zinc-blende Ge0.5Si0.5 was studied in HSE06, where its lattice thermal conductivity along the a axis at 300 K from the Boltzmann transport equation with HSE06 equals 136.17 W/m·K, its b-axis lattice thermal conductivity at 300 K (HSE06, phonon BTE) equals 136.17 W/m·K, its c-axis κ_l at T = 300 K obtained by solving the BTE at the HSE06 level equals 136.17 W/m·K, its phonon MFP at 50% of cumulative κ_L at 300 K from the HSE06 Boltzmann transport equation equals 896.0 nm, its isotopically pure mean κ_L at 300 K (HSE06, BTE) equals 204.05 W/m·K and its 4-phonon scattering normalised by total scattering for heat-transporting modes at 300 K (phonon Boltzmann equation, HSE06 hybrid DFT) equals 11.0 %.
Al4SnO8 (space group C2/m, no. 12) was studied in HSE06, where its lattice thermal conductivity along the a axis at 300 K from the Boltzmann transport equation with HSE06 equals 13.51 W/m·K, its b-axis lattice thermal conductivity at 300 K (HSE06, phonon BTE) equals 29.85 W/m·K, its c-axis κ_l at T = 300 K obtained by solving the BTE at the HSE06 level equals 16.41 W/m·K, its phonon MFP at 50% of cumulative κ_L at 300 K from the HSE06 Boltzmann transport equation equals 48.0 nm, its isotopically pure mean κ_L at 300 K (HSE06, BTE) equals 20.52 W/m·K and its 4-phonon scattering normalised by total scattering for heat-transporting modes at 300 K (phonon Boltzmann equation, HSE06 hybrid DFT) equals 3.5 %.
CaBe2P2 (space group P-3m1, no. 164) was studied in HSE06, where its lattice thermal conductivity along the a axis at 300 K from the Boltzmann transport equation with HSE06 equals 27.84 W/m·K, its b-axis lattice thermal conductivity at 300 K (HSE06, phonon BTE) equals 27.84 W/m·K, its c-axis κ_l at T = 300 K obtained by solving the BTE at the HSE06 level equals 17.15 W/m·K, its phonon MFP at 50% of cumulative κ_L at 300 K from the HSE06 Boltzmann transport equation equals 31.4 nm, its isotopically pure mean κ_L at 300 K (HSE06, BTE) equals 25.08 W/m·K and its 4-phonon scattering normalised by total scattering for heat-transporting modes at 300 K (phonon Boltzmann equation, HSE06 hybrid DFT) equals 6.4 %.